DFT results

Task: estimate the GW (G0W0@PBE) result for chalcopyrite-type LiPN2 (P = 20 GPa).
Answer: calculated band gap 5.19 eV

Q: What does PBEsol give for WCo3PtNi3 (P-4m2) (+2% uniaxial strain along [110])?
A: The volume is 11.6 Å³ per atom.

Q: What does r2SCAN give for Tm5Re2O12 (C2/m)?
A: The density is 9.83 g/cm³ and the energy above competing phases is -25 meV/atom.

Task: estimate the r2SCAN result for CuGaI4 (I-4).
Answer: density 4.69 g/cm³, energy above competing phases -32 meV/atom and cohesive energy 2.44 eV/atom